Compound & Space group & System & Theory & Result \\
\hline
C8H5NO6 & C2/c & - & r²SCAN+SOC & spin-orbit-induced spin splitting in the valence band 0.00 meV; valence-band spin-splitting strength α_v 0.00 eV Å; spin-splitting energy ΔE (CB) 0.00 meV; SOC-induced spin-splitting parameter α (conduction band) 0.00 eV Å \\
Ir4InBi12 & Im-3 & - & r²SCAN+rVV10 & bulk modulus B 89 GPa \\
NdPdAs & P63/mmc & - & r²SCAN & dimensionless electron–phonon coupling (EPC) strength λ 0.30; partial λ of the lowest three phonon branches relative to λ_tot 24 %; superconducting T_c without 4f moments 0.00 K; SC transition temperature including gap anisotropy in the absence of 4f moments 0.00 K; γ (with electron-phonon mass enhancement) 2.7 mJ/(K² mol of formula units); sum of the spin-up and spin-down DOS at the Fermi energy 0.30 per eV per atom \\
P42/mnm TiO2(110) on P63/mmc BN(0001) & - & - & r²SCAN+rVV10 & interface separation energy 0.31 J m⁻²; shortest distance across the interface 2.88 Å; interface dipole 0.02 eV \\
ordered YZrSe1.5S1.5 & Pm & - & r²SCAN & G_Hill 30.92 GPa; Hill-averaged Young's modulus 73.35 GPa; Poisson's ratio (Hill) 0.186; speed of sound (longitudinal, polycrystalline) 4.226 km/s; transverse sound velocity v_t of the polycrystalline aggregate 2.625 km/s; Debye temperature from elastic constants 292.1 K \\
RbInSiO4 & P31c & - & r²SCAN & cell volume per atom 17.2 Å3/atom \\
CsTm2Cu3Se5 & Cmcm & - & r²SCAN & mean Bader atomic volume of cesium 33.1 Å3; mean Bader atomic volume of thulium 14.9 Å3; mean Bader atomic volume of copper 15.0 Å3; mean Bader atomic volume of selenium 29.5 Å3 \\
YMn7O12 & Im-3 & (110) facet, terminated by 2 O, with O beneath & r²SCAN & work function Φ 4.97 eV \\
ZnAl4As4S & R3m & -2.4% biaxial strain in the (0001) plane & TASK & calculated direct band gap 2.756 eV \\
Au6Ga2Al & C2/m & - & r²SCAN & DOS at E_F 0.31 per eV per atom \\
BaBiAlSe4 & P21/m & - & r²SCAN+rVV10 & avg. Bader charge (Ba) 1.49 e; avg. Bader charge (Bi) 1.22 e; avg. Bader charge (Al) 2.25 e; avg. Bader charge (Se) -1.24 e \\
Sc4InGeC2 & P-6m2 & - & r²SCAN & R at λ = 450 nm 41 %; R at λ = 550 nm 51 %; R at λ = 633 nm 57 %; R at λ = 650 nm 58 % \\
BaPt2As2 & C2/m & - & r²SCAN & interband absorption onset energy 0.35 eV; solar absorptivity of the opaque material 56 %; visible transmittance T_vis at a film thickness of 10 nm 29 %; hyperbolic bandwidth 0.00 eV; mean imaginary part of the interband dielectric function from 800 to 2500 nm 13 \\
RbRhTeO6 & P312 & - & r²SCAN & Curie-Weiss temperature θ_CW -16 K \\
AgC2N3 & P3121 & - & r²SCAN+rVV10 & electric field gradient (EFG) V_zz at silver nuclei -22.8 ×10²¹ V/m²; EFG asymmetry parameter η at the Ag site 0.17; electric field gradient (EFG) V_zz at carbon nuclei -2.61 ×10²¹ V/m²; EFG asymmetry parameter η at the C site 0.19 \\
CCl2Se4 & Pna21 & - & LDA & calculated VBM–CBM gap 1.07 eV \\